Crystal	Space group	System	Theory	Remark	Result
Sr₄BiI₅	C2/m	Srᵢ center, in the growth that favours it most	r²SCAN+rVV10 with HSE06 band edges	further charges may be stable	energy of formation for net charge +2 with the electron chemical potential at the VBM -2.15 eV
NaLaGa₄S₈	Fddd	V(Ga) center, site 32h at 0.09 0.3 0.25, in the growth that favours it most	r²SCAN with HSE06 band edges	further charges may be stable	energy of formation for net charge +3 with the electron chemical potential at the VBM -0.52 eV; energy of formation for net charge +2 with the electron chemical potential at the VBM 0.20 eV; energy of formation for net charge +1 with the electron chemical potential at the VBM 0.59 eV; energy of formation for net charge 0 with the electron chemical potential at the VBM 2.28 eV; energy of formation for net charge -1 with the electron chemical potential at the VBM 3.82 eV; energy of formation for net charge -2 with the electron chemical potential at the VBM 5.86 eV
InSiP3	Pnma	O on P's site, site 4c at 0.13 0.25 0.1, in the growth that favours it most	r²SCAN with HSE06 band edges	-	energy of formation for net charge +1 with the electron chemical potential at the VBM 1.75 eV; energy of formation for net charge 0 with the electron chemical potential at the VBM 2.24 eV
platinous sulfide (PtS)	P4₂/mmc	V(Pt) center, in the growth that favours it most	r²SCAN with HSE06 band edges	-	energy of formation for net charge -2 with the electron chemical potential at the VBM 3.05 eV
BiIn₃S₄	Cc	F(S) center, site 4a at 0.37 0.22 0.07, in the growth that favours it most	r²SCAN+rVV10 with HSE06 band edges	-	energy of formation for net charge +1 with the electron chemical potential at the VBM -1.09 eV; energy of formation for net charge 0 with the electron chemical potential at the VBM 0.10 eV; energy of formation for net charge -1 with the electron chemical potential at the VBM 1.81 eV
Sr5CaAl2O8F2	Fmm2	Li on Sr's site, site 8d at 0.17 0 0.34, in the growth that favours it most	r²SCAN with HSE06 band edges	further charges may be stable	energy of formation for net charge +3 with the electron chemical potential at the VBM 1.28 eV; energy of formation for net charge +1 with the electron chemical potential at the VBM 1.40 eV; energy of formation for net charge 0 with the electron chemical potential at the VBM 1.41 eV; energy of formation for net charge -1 with the electron chemical potential at the VBM 2.57 eV
SnTa₂O₆	C2/c	V(O) center, site 8f at 0.07 0.08 0.59, in the growth that favours it most	r²SCAN with HSE06 band edges	further charges may be stable	energy of formation for net charge +2 with the electron chemical potential at the VBM -1.07 eV; energy of formation for net charge +1 with the electron chemical potential at the VBM 0.69 eV; energy of formation for net charge 0 with the electron chemical potential at the VBM 2.54 eV
zircon-type scandium orthoarsenate	-	N(O) center, in the growth that favours it most	r²SCAN with HSE06 band edges	further charges may be stable	energy of formation for net charge +1 with the electron chemical potential at the VBM 2.07 eV; energy of formation for net charge 0 with the electron chemical potential at the VBM 3.78 eV; energy of formation for net charge -1 with the electron chemical potential at the VBM 6.46 eV
Sr₂ZnP₂	Cmc2₁	Li(Zn) center, in the growth that favours it most	r²SCAN+rVV10 with HSE06 band edges	-	energy of formation for net charge 0 with the electron chemical potential at the VBM 0.73 eV; energy of formation for net charge -1 with the electron chemical potential at the VBM 0.75 eV
Hf₂ON₂	P1	V(O) center, site 1a at 0.52 0.99 0.7, in the growth that favours it most	r²SCAN with HSE06 band edges	further charges may be stable	energy of formation for net charge +2 with the electron chemical potential at the VBM -1.74 eV; energy of formation for net charge +1 with the electron chemical potential at the VBM -0.01 eV; energy of formation for net charge 0 with the electron chemical potential at the VBM 2.17 eV
SrTiSiO₅	C2/c	N(O) center, site 8f at 0.19 0.43 0.9, in the growth that favours it most	r²SCAN with HSE06 band edges	further charges may be stable	energy of formation for net charge +3 with the electron chemical potential at the VBM -3.02 eV; energy of formation for net charge +2 with the electron chemical potential at the VBM -1.99 eV; energy of formation for net charge +1 with the electron chemical potential at the VBM 0.24 eV; energy of formation for net charge 0 with the electron chemical potential at the VBM 2.48 eV; energy of formation for net charge -1 with the electron chemical potential at the VBM 4.59 eV
CsSnSe₃	P1̄	Br(Se) center, site 2i at 0.34 0.21 0.95, in the growth that favours it most	r²SCAN+rVV10 with HSE06 band edges	-	energy of formation for net charge +1 with the electron chemical potential at the VBM -0.21 eV; energy of formation for net charge -1 with the electron chemical potential at the VBM 2.83 eV
silver orthothiophosphate (Ag₃PS₄)	Pmn2₁	Br(S) center, site 4b at 0.22 0.66 0.57, in the growth that favours it most	r²SCAN with HSE06 band edges	-	energy of formation for net charge +1 with the electron chemical potential at the VBM 0.14 eV; energy of formation for net charge 0 with the electron chemical potential at the VBM 1.38 eV; energy of formation for net charge -1 with the electron chemical potential at the VBM 2.38 eV
Sr₄O(SeO₃)Se₂	Pm	S(O) center, site 1b at 0.67 0.5 0.33, in the growth that favours it most	r²SCAN with HSE06 band edges	further charges may be stable	energy of formation for net charge +2 with the electron chemical potential at the VBM 2.24 eV; energy of formation for net charge +1 with the electron chemical potential at the VBM 2.50 eV; energy of formation for net charge 0 with the electron chemical potential at the VBM 3.34 eV
Ca4Al2Si2O11	C2	Al on Si's site, in the growth that favours it most	r²SCAN with HSE06 band edges	further charges may be stable	energy of formation for net charge +1 with the electron chemical potential at the VBM 1.50 eV; energy of formation for net charge 0 with the electron chemical potential at the VBM 1.23 eV; energy of formation for net charge -1 with the electron chemical potential at the VBM 2.32 eV
Ga4SbAs3	P-43m	Ga vacancy, in the growth that favours it most	r²SCAN+rVV10 with HSE06 band edges	further charges may be stable	energy of formation for net charge +3 with the electron chemical potential at the VBM 2.71 eV; energy of formation for net charge +2 with the electron chemical potential at the VBM 2.88 eV; energy of formation for net charge +1 with the electron chemical potential at the VBM 2.65 eV; energy of formation for net charge -1 with the electron chemical potential at the VBM 2.87 eV; energy of formation for net charge -2 with the electron chemical potential at the VBM 3.32 eV; energy of formation for net charge -3 with the electron chemical potential at the VBM 4.14 eV
CaIn2O4	Fd-3m	Ca on In's site, in the growth that favours it most	r²SCAN with HSE06 band edges	further charges may be stable	energy of formation for net charge +1 with the electron chemical potential at the VBM 2.86 eV; energy of formation for net charge 0 with the electron chemical potential at the VBM 1.94 eV; energy of formation for net charge -1 with the electron chemical potential at the VBM 2.88 eV
Li3HoSb2	P-3m1	interstitial H, in the growth that favours it most	r²SCAN with HSE06 band edges	-	energy of formation for net charge +1 with the electron chemical potential at the VBM 2.07 eV; energy of formation for net charge 0 with the electron chemical potential at the VBM 1.52 eV; energy of formation for net charge -1 with the electron chemical potential at the VBM 1.53 eV
RbI3	Pnma	Se on I's site, site 4c at 0.13 0.25 0.54, in equilibrium with the phases into which the crystal would decompose	r²SCAN+rVV10 with HSE06 band edges	-	energy of formation for net charge +1 with the electron chemical potential at the VBM -0.04 eV; energy of formation for net charge 0 with the electron chemical potential at the VBM 0.99 eV; energy of formation for net charge -1 with the electron chemical potential at the VBM 2.04 eV
In₃GaO₆	R3̄	Si(Ga) center, site 3a at 0 0 0, in the growth that favours it most	r²SCAN with HSE06 band edges	-	energy of formation for net charge +1 with the electron chemical potential at the VBM -2.49 eV; energy of formation for net charge 0 with the electron chemical potential at the VBM 0.48 eV
Ca5P8	C2/m	N on P's site, site 4i at 0.28 0 0.74, in the growth that favours it most	r²SCAN with HSE06 band edges	-	energy of formation for net charge 0 with the electron chemical potential at the VBM 0.94 eV
K₃AlAs₂	P1̄	Kᵢ center, in the growth that favours it most	r²SCAN+rVV10 with HSE06 band edges	-	energy of formation for net charge +1 with the electron chemical potential at the VBM -0.22 eV; energy of formation for net charge 0 with the electron chemical potential at the VBM 0.86 eV; energy of formation for net charge -1 with the electron chemical potential at the VBM 2.35 eV
Ag₁₀Si₄O₁₃	P1̄	N(O) center, site 2i at 0.18 0.12 0.22, in equilibrium with the phases into which the crystal would decompose	r²SCAN with HSE06 band edges	further charges may be stable	energy of formation for net charge -1 with the electron chemical potential at the VBM 5.62 eV
La₄N₂Se₃	C2/c	V(La) center, site 8f at 0.16 0.42 0.57, in the growth that favours it most	r²SCAN+rVV10 with HSE06 band edges	-	energy of formation for net charge +3 with the electron chemical potential at the VBM 0.49 eV; energy of formation for net charge +2 with the electron chemical potential at the VBM 1.43 eV; energy of formation for net charge -1 with the electron chemical potential at the VBM 6.43 eV; energy of formation for net charge -2 with the electron chemical potential at the VBM 7.59 eV; energy of formation for net charge -3 with the electron chemical potential at the VBM 8.54 eV